Calculated properties

crystal  space group  theory  conventional cell volume [Å³]  number of formula units Z
Y2Fe6Co6P7  P-6  r2SCAN meta-GGA  251.8  1